Calculated properties

DFT-PBEsol gives orthorhombic In₆Pt₂CeLa (space group Amm2, orthorhombic) (remark: another spin order may be lower) a total spin moment of 0.75 μB/formula unit.

DFT-r2SCAN gives tetragonal Sc₄HfSiO₂₀As₄ (space group I4₁/a, tetragonal) a total spin moment of 0.00 μB/formula unit.

DFT-r2SCAN gives orthorhombic V₂TiHfSe₈ (space group Cmm2, orthorhombic) (remark: another spin order may be lower) a total spin moment of 2.26 μB/formula unit.

DFT-PBEsol predicts that Ra2BaPoO6 (space group Fm-3m) has a total spin moment of 0.00 μB/formula unit.

r2SCANh gives CuHg2InSe4 (space group Cm) a total spin moment of 0.00 μB/formula unit.

r2SCAN+U gives YMnFeO5 (space group Pbam) a total spin moment of 2.0 μB/formula unit.

DFT-r2SCAN predicts that monoclinic Al₂Ba₂Se₅ (space group P2₁/c, monoclinic) has a total spin moment of 0.00 μB/formula unit.

DFT-r2SCAN predicts that monoclinic Fe₂Y₂C₃ (space group C2/m, monoclinic) has a total spin moment of 0.00 μB/formula unit.

r2SCAN+rVV10 gives rhombohedral Sn₂KSb₂ (space group R-3m, rhombohedral) a total spin moment of 0.00 μB/formula unit.

r2SCAN+U gives orthoferrite YbFeO3 (space group Pnma) (remark: the magnetic order is undecided) a total spin moment of 1.0 μB/formula unit.

DFT-r2SCAN gives Ti2NbMo2 (space group R-3m) (remark: the magnetic order is undecided) a total spin moment of 0.35 μB/formula unit.

HSE12s gives Fe2TlSe2 (space group I4/mmm) a total spin moment of 7.0 μB/formula unit.

optB86b-vdW gives GaAlPSe (space group R3m) a total spin moment of 0.00 μB/formula unit.

r2SCAN+U predicts that orthorhombic Fe₃Pb₄O₈ (space group Amm2, orthorhombic) has a total spin moment of 1.00 μB/formula unit.

DFT-r2SCAN gives triclinic InBO₂ (space group P1, triclinic) a total spin moment of 0.00 μB/formula unit.